Computed values

r²SCAN predicts that V5FeRu4 in P4/mmm has a magnetisation μ_0M of 0.096 T and a spin polarization ratio at the Fermi level of 36 %.
HSE06 predicts that CsLuS2O8 in P-3m1 has a theoretical bandgap of 7.36 eV.
r²SCAN gives Ru5Nb4Sc in P4/mmm a number of electrons in occupied 3d states per Sc atom of 1.8, a band center ε_3d − E_F of occupied Sc states of -2.67 eV, a number of electrons in occupied 4d states per Nb atom of 4.0, a band center ε_4d − E_F of occupied Nb states of -3.49 eV, a number of electrons in occupied 4d states per Ru atom of 7.3 and a band center ε_4d − E_F of occupied Ru states of -3.33 eV.
r²SCAN gives SnInCo3S2 in R-3m a magnitude of the S quadrupole coupling constant of 6.41 MHz and a highest S NQR frequency of 3.20 MHz.
r2SCAN+rVV10 with HSE06 band edges gives monoclinic Nb2O5(100) covered by orthorhombic TiGe2(001) (remark: this method failed a lab check: a barrier's change between two metals on one substrate) an n-SBH of 0.75 eV and a p-SBH of 3.36 eV.
PBEsol predicts that AlFe8 in I4/mmm has a mean spin polarisation of the phonon-limited current of 60 %, a maximum spin polarization of the phonon-limited current over all directions of 62 %, a magnitude of the mean spin polarization P of the phonon-limited conductivity of 60 % and a ρ_el-ph (T = 300 K, lowest-resistivity direction) of 17.46 uOhm cm.
r²SCAN predicts that a neutral C vacancy in Hf3Al3C5 in P63/mmc (site 4e at 0 0 0.15, C-rich) has a formation energy E_f of 2.52 eV.
r²SCAN gives BaSrIn2Sn2 in P63/mmc a main component V_zz of the EFG tensor at Sn of -5.47 ×10²¹ V/m² and an asymmetry parameter of the electric field gradient at Sn of 0.00.
r²SCAN predicts that PtPd2Sr4 in R-3m has a C_abs/V of a small sphere in water (400–700 nm) of 26 μm²/μm³ and a C_abs/V of a small sphere in water (700–1350 nm) of 9.5 μm²/μm³.
r2SCAN with HSE06 band edges gives Ge_i in Pb3GeO5 in P21 (at the allowed chemical potentials that minimize its formation energy) (remark: further charges may be stable) a formation energy (E_F = E_g/2) of 1.93 eV.
r²SCAN gives CuPd4Mg2Sb in R-3m a ρλ product along the least favorable axis of 24.1 ×10⁻¹⁶ Ω m².
r²SCAN gives Ru3CrP2 in Pmc21 a Fermi-level DOS projected onto Cr 3d orbitals (per eV per Cr atom) of 0.79, a Fermi-level DOS projected onto Ru 4d orbitals (per eV per Ru atom) of 0.77 and a Fermi-level DOS projected onto P 3p orbitals (per eV per P atom) of 0.095.
HSE06 gives interstitial Ti in rutile TiO2 in P42/mnm (remark: further charges may be stable) an emission bandwidth at room temperature for hole capture by a center of charge +3 of 0.60 eV.
r²SCAN gives PaRu3H in Pm-3m an imaginary dielectric function ε_2 (interband only) at 3 eV of 14 and an imaginary dielectric function ε_2 (interband only) at 5 eV of 14.
r²SCAN gives InGe2NbO8 in I-4m2 (remark: signs depend on the cell's orientation) an electronic term of the EO tensor element r51 of -0.49 pm/V and an electronic term of the EO tensor element r13 of -0.55 pm/V.
r²SCAN predicts that Y8GeAs4S3 in R-3m (remark: metallic, and in good metals electrons carry most of the heat) has a B/G of 1.44, a speed of longitudinal sound waves of 5.57 km/s, a shear-wave speed c_s of 3.34 km/s, an average acoustic velocity of 3.70 km/s, a θ_Debye of 384 K and a κ_ph,min of 0.83 W m-1 K-1.